Calculated properties

Task: estimate the r²SCAN+rVV10 result for RbDyZnTe3 in #63.
Answer: field gradient Vzz (Rb) 0.43 ×10²¹ V/m², field gradient's asymmetry (Rb) 0.56, quadrupole coupling size (Rb) 1.40 MHz, highest NQR line (Rb) 0.736 MHz, field gradient Vzz (Zn) -2.69 ×10²¹ V/m² and field gradient's asymmetry (Zn) 0.60

Task: estimate the r²SCAN+U result for BiNiAtO6 in #163.
Answer: energy above hull 83 meV/atom, density 7.82 g/cm³ and formation energy with spin-orbit coupling -0.666 eV/atom

Q: What does DFT (r2SCAN) give for Fr2LiRh3F12 in #166?
A: The r2SCAN gap without the coupling is 1.56 eV.

Q: What does r²SCAN+rVV10 give for InGaS3 in Cmc21 (remark: without LO-TO splitting)?
A: The top optical phonon is 392 cm⁻¹.

Task: estimate the hybrid DFT (HSE06) result for Cs2CdCrS4 in #70.
Answer: calculated least direct gap 2.38 eV

Q: What does r²SCAN+rVV10 give for Ag2CdGeTe4 in I-4 (at 300 K)?
A: The lattice thermal conductivity is 0.84 W/(m K), the isotopically pure lattice thermal conductivity is 0.84 W/(m K), the lattice thermal conductivity in 100 nm grains is 0.60 W/(m K), the lattice thermal diffusivity is 0.66 mm²/s, the isochoric heat capacity is 1.27 MJ/(m³ K) and the heat capacity weighted anharmonic linewidth percent of frequency is 5.4.

Task: estimate the DFT (r2SCAN) result for the (001) face of RhIn3 in #136 (top layer In, then RhIn).
Answer: outer atoms move out from slab middle (In) -0.07 Å

Q: What does r²SCAN+rVV10 and r²SCAN give for C16H16CdN6O8 in P-1?
A: The strongest infrared line is 1604 cm-1, the strongest infrared line's intensity is 1953 km/mol, the total infrared intensity is 10349 km/mol and the highest polar longitudinal frequency is 3195 cm-1.

Task: estimate the r²SCAN with HSE06 band edges result for a Ga interstitial (Ga_i) in Zn2GaPN4 in #82.
Answer: transition level above valence band (+1/0) 3.37 eV and transition level below conduction band (+1/0) 0.52 eV

Task: estimate the r²SCAN+rVV10 result for I in Immm.
Answer: states at the Fermi level 0.47 per eV per atom

Q: What does r²SCAN with HSE06 band edges give for antisite Li on the Pt sublattice (Li_Pt) in Li2Pt(IO3)6 in #143 (in equilibrium with the competing phases the host would decompose into) (remark: further charges may be stable)?
A: The formation energy with Fermi level in mid gap is 1.38 eV.

Q: What does DFT (r2SCAN) give for Ni9Ge2S2 in #119?
A: The mean Bader basin volume (Ni) is 10.8 Å³, the mean Bader basin volume (Ge) is 12.5 Å³ and the mean Bader basin volume (S) is 16.8 Å³.